Computed values

r²SCAN with HSE06 band edges gives the Fe_{Al} defect in Ca3Al2O6 (#139) a trap depth Ec − Et (1+/0) of 3.22 eV, a trap level Et − Ev (0/1−) of 2.79 eV, a trap depth Ec − Et (0/1−) of 1.41 eV, a trap level Et − Ev (1−/2−) of 3.79 eV and a trap depth Ec − Et (1−/2−) of 0.42 eV.

r²SCAN with HSE06 band edges predicts that the W_{Zn} defect in Zn2WO4 (#15) has a trap depth Ec − Et (3+/2+) of 1.81 eV, a trap depth Ec − Et (2+/1+) of 1.41 eV and a trap depth Ec − Et (1+/0) of 1.31 eV.

HSE06 gives the V_{Ta} defect in monoclinic LaTaO4 (#14) a trap depth Ec − Et (3+/2+) of 3.60 eV, a trap level Et − Ev (0/1−) of 1.77 eV and a trap depth Ec − Et (0/1−) of 3.26 eV.

DD-RSH-CAM predicts that the Ti_{i} defect in cubic ZnSe (remark: further charges may be stable) has a trap depth Ec − Et (3+/2+) of 2.65 eV and a trap level Et − Ev (2+/1+) of 2.30 eV.

r²SCAN with HSE06 band edges predicts that the F_{O} defect in Ba2InGaO5 (#74) (8g site at (0.25, 0.01, 0.25)) (remark: further charges may be stable) has a trap depth Ec − Et (1+/0) of 0.02 eV.

HSE06 gives Si on B's site in Ag2GaBO4 (I-4) (remark: further charges may be stable) a trap depth Ec − Et (1+/0) of 0.04 eV.

r²SCAN with HSE06 band edges gives interstitial Cu in HfO2 (Pca21) (remark: further charges may be stable) a trap depth Ec − Et (3+/2+) of 5.42 eV, a trap level Et − Ev (2+/1+) of 1.96 eV, a trap depth Ec − Et (2+/1+) of 4.12 eV, a trap level Et − Ev (1+/1−) of 4.60 eV and a trap depth Ec − Et (1+/1−) of 1.48 eV.

r²SCAN with HSE06 band edges gives the Mn_{Te} defect in Ag6W3O8(TeO3)4 (#15) (8f (0.08, 0.36, 0.04)) a trap depth Ec − Et (0/1−) of 2.15 eV, a trap level Et − Ev (1−/2−) of 2.84 eV and a trap depth Ec − Et (1−/2−) of 1.05 eV.

r²SCAN with HSE06 band edges predicts that Sc vacancy in Ca2ScSbO6 (P21/c) (remark: further charges may be stable) has a trap depth Ec − Et (3+/1+) of 4.72 eV, a trap level Et − Ev (2−/3−) of 1.94 eV and a trap depth Ec − Et (2−/3−) of 3.84 eV.

r²SCAN with HSE06 band edges gives interstitial Zr in HfZrO4 (P-4m2) (remark: further charges may be stable) a trap depth Ec − Et (4+/3+) of 2.59 eV, a trap level Et − Ev (3+/2+) of 3.38 eV, a trap depth Ec − Et (3+/2+) of 2.58 eV, a trap level Et − Ev (2+/1+) of 4.24 eV and a trap depth Ec − Et (2+/1+) of 1.71 eV.

r²SCAN with HSE06 band edges gives the O_{N} defect in ZnGa3ON3 (#1) (Wyckoff position 1a (0.15, 0.33, 0.44)) a trap depth Ec − Et (1+/0) of 0.03 eV.

HSE06 predicts that the O_{N} defect in Sr3BN3 (#123) (1c (0.5, 0.5, 0)) has a trap depth Ec − Et (1+/0) of 0.01 eV.

r²SCAN with HSE06 band edges gives Fe on Si's site in BaSiN2 (Cmce) a trap depth Ec − Et (2+/1+) of 3.69 eV, a trap level Et − Ev (1+/0) of 1.16 eV, a trap depth Ec − Et (1+/0) of 2.96 eV, a trap level Et − Ev (0/1−) of 1.53 eV and a trap depth Ec − Et (0/1−) of 2.60 eV.